DFT results

r2SCAN+U+rVV10 gives CsRb$_2$CoCl$_5$ (space group I4/mcm) an energy above hull of 0.0 meV/atom and a density of 3.28 g/cm³.